CaAs2O6 in P63/mcm, T/K = 300 by r2SCAN meta-GGA → phononic part of the thermal conductivity for heat flow along the crystallographic a axis 24 W m⁻¹ K⁻¹, κ_L,b 24 W m⁻¹ K⁻¹, lattice thermal conductivity along the c axis 8.3 W m⁻¹ K⁻¹
half-Heusler PtScSb, T/K = 600 by r2SCAN meta-GGA → lattice thermal conductivity 5.7 W m⁻¹ K⁻¹, lattice thermal conductivity κ_pure of isotopically pure material 5.7 W m⁻¹ K⁻¹, lattice thermal conductivity at a crystallite size of 100 nm 3.7 W m⁻¹ K⁻¹, lattice thermal diffusivity 3.0 mm²/s, C_V 1.91 MJ/(m³ K), heat-capacity-weighted anharmonic phonon linewidth as a percentage of frequency 1.4
Y3CuSiS7 in P63, at 600 K by r2SCAN meta-GGA → lattice thermal conductivity 1.2 W m⁻¹ K⁻¹, lattice thermal conductivity κ_pure of isotopically pure material 1.2 W m⁻¹ K⁻¹, lattice thermal conductivity at a crystallite size of 100 nm 1.0 W m⁻¹ K⁻¹, lattice thermal diffusivity 0.60 mm²/s, C_V 1.99 MJ/(m³ K), heat-capacity-weighted anharmonic phonon linewidth as a percentage of frequency 3.9
calcium bismuthide in P-3m1, T/K = 300 by r2SCAN+rVV10 → phononic part of the thermal conductivity for heat flow along the crystallographic a axis 1.9 W m⁻¹ K⁻¹, κ_L,b 1.9 W m⁻¹ K⁻¹, lattice thermal conductivity along the c axis 2.2 W m⁻¹ K⁻¹
TaCuAg2Te4 in P-42m, T/K = 600 by r2SCAN+rVV10 → lattice thermal conductivity 1.3 W m⁻¹ K⁻¹, lattice thermal conductivity κ_pure of isotopically pure material 1.3 W m⁻¹ K⁻¹, lattice thermal conductivity at a crystallite size of 100 nm 0.78 W m⁻¹ K⁻¹, lattice thermal diffusivity 0.91 mm²/s, C_V 1.38 MJ/(m³ K), heat-capacity-weighted anharmonic phonon linewidth as a percentage of frequency 5.0
CaPdSeO6 in P312, at 600 K by r2SCAN meta-GGA → lattice thermal conductivity 7.2 W m⁻¹ K⁻¹, lattice thermal conductivity κ_pure of isotopically pure material 7.3 W m⁻¹ K⁻¹, lattice thermal conductivity at a crystallite size of 100 nm 5.5 W m⁻¹ K⁻¹, lattice thermal diffusivity 2.3 mm²/s, C_V 3.12 MJ/(m³ K), heat-capacity-weighted anharmonic phonon linewidth as a percentage of frequency 1.5
alpha-lead(II) oxide, T/K = 300 by r2SCAN+rVV10 → lattice thermal conductivity 7.4 W m⁻¹ K⁻¹, lattice thermal conductivity κ_pure of isotopically pure material 7.4 W m⁻¹ K⁻¹, lattice thermal conductivity at a crystallite size of 100 nm 5.5 W m⁻¹ K⁻¹, lattice thermal diffusivity 4.0 mm²/s, C_V 1.84 MJ/(m³ K), heat-capacity-weighted anharmonic phonon linewidth as a percentage of frequency 3.2; vs observed: PbO (phase not stated): thermal conductivity 2.77 W/(m K) (ceramic, 311 K, bulk density 7.98 g/cm3, not fully dense)
Ruddlesden-Popper Mn2Sr3O7, T/K = 600 by r2SCAN+U → phononic part of the thermal conductivity for heat flow along the crystallographic a axis 5.0 W m⁻¹ K⁻¹, κ_L,b 5.0 W m⁻¹ K⁻¹, lattice thermal conductivity along the c axis 2.6 W m⁻¹ K⁻¹
Ga2Se2S in Imm2, T/K = 600 by r2SCAN+rVV10 → phononic part of the thermal conductivity for heat flow along the crystallographic a axis 7.0 W m⁻¹ K⁻¹, κ_L,b 3.4 W m⁻¹ K⁻¹, lattice thermal conductivity along the c axis 3.0 W m⁻¹ K⁻¹
hexagonal yttrium indium oxide in P63cm, T/K = 600 by r2SCAN meta-GGA → lattice thermal conductivity 6.0 W m⁻¹ K⁻¹, lattice thermal conductivity κ_pure of isotopically pure material 6.1 W m⁻¹ K⁻¹, lattice thermal conductivity at a crystallite size of 100 nm 4.0 W m⁻¹ K⁻¹, lattice thermal diffusivity 2.2 mm²/s, C_V 2.78 MJ/(m³ K), heat-capacity-weighted anharmonic phonon linewidth as a percentage of frequency 4.0
Cr3Zn2O8 in P63mc, T/K = 300 by r2SCAN+U → lattice thermal conductivity 7.8 W m⁻¹ K⁻¹, lattice thermal conductivity κ_pure of isotopically pure material 7.9 W m⁻¹ K⁻¹, lattice thermal conductivity at a crystallite size of 100 nm 5.0 W m⁻¹ K⁻¹, lattice thermal diffusivity 2.6 mm²/s, C_V 2.96 MJ/(m³ K), heat-capacity-weighted anharmonic phonon linewidth as a percentage of frequency 1.8
boron carbide in Cm, T/K = 300 by r2SCAN meta-GGA → phononic part of the thermal conductivity for heat flow along the crystallographic a axis 150 W m⁻¹ K⁻¹, κ_L,b 150 W m⁻¹ K⁻¹, lattice thermal conductivity along the c axis 150 W m⁻¹ K⁻¹; vs observed: B4C (R-3m): thermal conductivity 28 W/(m K) (ceramic, 293 K, dense); B4C (rhombohedral, R-3m): thermal conductivity 28 W/(m K) (ceramic, 293 K)
CsMnP in P4/nmm, at 300 K by r2SCAN+rVV10 → phononic part of the thermal conductivity for heat flow along the crystallographic a axis 5.0 W m⁻¹ K⁻¹, κ_L,b 5.0 W m⁻¹ K⁻¹, lattice thermal conductivity along the c axis 1.2 W m⁻¹ K⁻¹
SnCa2O2S2 in C2/m, T/K = 600 by r2SCAN meta-GGA → lattice thermal conductivity 1.9 W m⁻¹ K⁻¹, lattice thermal conductivity κ_pure of isotopically pure material 1.9 W m⁻¹ K⁻¹, lattice thermal conductivity at a crystallite size of 100 nm 1.6 W m⁻¹ K⁻¹, lattice thermal diffusivity 0.86 mm²/s, C_V 2.19 MJ/(m³ K), heat-capacity-weighted anharmonic phonon linewidth as a percentage of frequency 6.4
VZnO3 in Cmcm, T/K = 300 by r2SCAN+U → phononic part of the thermal conductivity for heat flow along the crystallographic a axis 6.6 W m⁻¹ K⁻¹, κ_L,b 5.2 W m⁻¹ K⁻¹, lattice thermal conductivity along the c axis 8.1 W m⁻¹ K⁻¹
LaPN2 in C2/c, T/K = 300 by r2SCAN meta-GGA → lattice thermal conductivity 4.9 W m⁻¹ K⁻¹, lattice thermal conductivity κ_pure of isotopically pure material 4.9 W m⁻¹ K⁻¹, lattice thermal conductivity at a crystallite size of 100 nm 3.4 W m⁻¹ K⁻¹, lattice thermal diffusivity 2.7 mm²/s, C_V 1.83 MJ/(m³ K), heat-capacity-weighted anharmonic phonon linewidth as a percentage of frequency 2.4